With GGA-PBEsol, we obtain for Al<sub>2</sub>NP (#115) a conventional cell volume of 59.04 Å³ and a number of formula units Z of 1.

With r²SCAN, we obtain for ScAlN2 (P3m1) a volume of the unit cell of 45.12 Å³ and a number of formula units Z of 1.